First-principles data

Y3MgRhIr2Zn2 (Amm2) by r²SCAN → mean Bader basin volume V_Bader of Y 15.1 Å^3, mean Bader basin volume V_Bader of Mg 6.6 Å^3, mean Bader basin volume V_Bader of Rh 27.4 Å^3, mean Bader basin volume V_Bader of Ir 30.9 Å^3, mean Bader basin volume V_Bader of Zn 16.5 Å^3
Na3Sc2TiS6 (C2/m) by r²SCAN → energy separation to the next valence band of the same spin 1.21 eV
alpha-silicon nitride (P31c) by r²SCAN → Raman shift of the strongest line 262 cm^-1, percentage contribution of the strongest mode to the total integrated Raman intensity 26, differential Raman cross section per unit volume of the strongest line 16 ×10⁻⁹ per cm per sr, total Raman efficiency S_tot 60 ×10⁻⁹ per cm per sr, average electronic permittivity ε_el 4.02 [experiment: Si3N4 (phase not stated): electronic permittivity 4]
MgCd4S5 (R3m), S_Cd, Wyckoff site 3a, x = 0, y = 0, z = 0.4 by r2SCAN+rVV10 with HSE06 band edges → ZPL energy for hole capture by the -2 charge state 1.48 eV, relaxation energy for hole capture in charge state -2 0.43 eV, mean phonon energy of the q → q + 1 hole-capture transition with q = -2 27 meV, HR factor S, lower limit (h⁺ capture, charge state -2) 15.9, classical hole capture barrier (q = -2) 0.66 eV, free-to-bound emission peak (radiative hole capture, initial q = -2) 1.06 eV
Sc2HfTe4 (Cmmm) by r²SCAN → E_f -1.22 eV/atom
Li2SrPaF8 (I-4) by r²SCAN → electric field gradient V_zz at Sr -3.00 ×10²¹ V/m², EFG asymmetry parameter η at the Sr site 0.00, abs(C_Q) for Sr 22.1 MHz, highest zero-field quadrupole resonance frequency of the Sr nuclei 3.69 MHz
SrCaTe6 (P-4) by DFT-LDA → volume per atom 29.6 Å³ per atom
LaZrAs2 (R-3m) by r²SCAN → C11 161 GPa, C12 47.6 GPa, C13 70.6 GPa, C33 156 GPa, C44 78.9 GPa, C14 28.3 GPa
BP(110)–Sn(100) interface by r2SCAN+rVV10 with HSE06 band edges → electron injection barrier 1.31 eV
Sr4GeSi3O8(OH)8 (P2) by r²SCAN → volume per atom 11.0 Å³ per atom
Sr2Y3Te6 (C2/m), (021) facet by r2SCAN+rVV10 → work function φ 3.11 eV
MnMo2O8 (P-1), T = 600 K by r2SCAN+U+rVV10 → lattice contribution to the thermal conductivity along a within one grain of size 100 nm 3.4 W/m·K, lattice thermal conductivity κ_L of an individual 100 nm crystallite along the b axis 5.4 W/m·K, lattice contribution to the thermal conductivity along c within one grain of size 100 nm 1.8 W/m·K
La6Ge2PSe3 (C2/m) by r2SCAN+rVV10 → computed electronic band gap 0.00 eV
rutile tin dioxide (P42/mnm), Ta_Sn–Zn_Sn pair by PBE0 → charge-state transition level (+/0) referenced to the VBM 0.82 eV, charge-state transition level (0/-) referenced to the VBM 1.29 eV
ScNi2Zn (Fm-3m) by r²SCAN → mean Bader basin volume V_Bader of Sc 9.8 Å^3, mean Bader basin volume V_Bader of Ni 15.1 Å^3, mean Bader basin volume V_Bader of Zn 13.5 Å^3
zircon-type LuVO4 (I41/amd) by HSE → E_f -3.11 eV/atom
La8SnSb3Te4 (R-3m) by r2SCAN+rVV10 → electric field gradient V_zz at Sn 1.19 ×10²¹ V/m², EFG asymmetry parameter η at the Sn site 0.00, electric field gradient V_zz at Sb 1.85 ×10²¹ V/m², EFG asymmetry parameter η at the Sb site 0.60, abs(C_Q) for Sb 24.3 MHz, highest zero-field quadrupole resonance frequency of the Sb nuclei 6.86 MHz
SrB4O7 (strontium tetraborate) (Pmn21) by r²SCAN → Raman shift of the strongest line 633 cm^-1, percentage contribution of the strongest mode to the total integrated Raman intensity 16, differential Raman cross section per unit volume of the strongest line 5.9 ×10⁻⁹ per cm per sr, total Raman efficiency S_tot 37 ×10⁻⁹ per cm per sr, average electronic permittivity ε_el 3.03
vacancy-ordered double perovskite cesium zirconium bromide by GGA-PBEsol → VRH shear modulus G 6.14 GPa, polycrystalline Young's modulus (Hill) 15.59 GPa, elastic constant C11 17.22 GPa, elastic constant C12 8.26 GPa, elastic constant C44 7.59 GPa
K4CdAs2 (R-3m) by GGA-PBEsol → electron band mass 0.23 m_e
TiAg4Zn5 (P4/mmm) by r²SCAN → interband contribution to ε_2 at 3 eV 9.3, interband contribution to ε_2 at 5 eV 4.9
TiSnO4 (I41md), Cr_Sn by r2SCAN with HSE06 band edges → luminescence band width at 300 K for capture of an electron by the defect with charge 0 0.62 eV
BaPbV2O7 (Cc) by r2SCAN+rVV10 → bulk modulus 60 GPa
Mo2W2Se7S (Cm) by r2SCAN+D3(BJ) → d_min(W–first shell) 2.524 Å, longest center-to-vertex distance in the W coordination polyhedron 2.527 Å
C35H30BrFN4O4 (P1) by r2SCAN+rVV10 → splitting of the top two valence bands 0.24 eV
Pd3Pt2Sb2 (C2/m) by HSE → computed electronic band gap 0.00 eV
HgP2 (P63/mmc) by rVV10 → E_f 0.02 eV/atom
CaFe3F9 (P21/m) by r2SCAN+U → maximum spin moment within an atomic sphere 4.05 μ_B, mean spin splitting ⟨ΔE_s⟩ of the filled bands (topmost 1 eV) 0.000 eV, average spin splitting in the lowest 1 eV of unoccupied states 0.00 eV, energy of the most stable non-altermagnetic spin configuration with respect to the most stable altermagnetic one 0.9 meV per magnetic atom
La4NS3Cl3 (P63mc) by r²SCAN → maximum phonon frequency 505 cm^-1, highest long-wavelength LO phonon frequency ω_LO 505 cm^-1, DOS-weighted average phonon frequency ω_av 176 cm^-1, Debye temperature Θ_D based on the mean phonon frequency ⟨ω⟩ 338 K, width of the largest phonon bandgap 120 cm^-1, zero-point energy (ZPE) 32.8 meV/atom
La3Al (Pm-3m) by r²SCAN → Δ_SC 3.5 meV, spread in the pairing gap Δ 17 %, superconducting London penetration depth 94 nm, superconducting coherence length 5.3 nm, renormalized Sommerfeld coefficient γ_0(1 + λ_ep) 62 mJ/(K² mol of formula units), density of states at the Fermi level for both spins 1.69 per eV per atom
LaB6 (lanthanum hexaboride) (Pm-3m) by r²SCAN → plasma frequency 5.5 eV, root mean square electron velocity on the Fermi surface 1.02 ×10⁶ m/s, logarithmic average phonon frequency ω_log 30 meV, coupling-weighted RMS phonon energy 60 meV, electron-phonon coupling constant λ times mean square phonon energy 820 meV², median phonon energy weighted by α²F(ω)/ω 14 meV [experiment: plasma energy 4.2 eV (single crystal, conduction electrons, free-electron part of permittivity zero, Kramers-Kronig of reflectivity)]
V3Mo2 (R-3m) by r²SCAN → E_f -0.12 eV/atom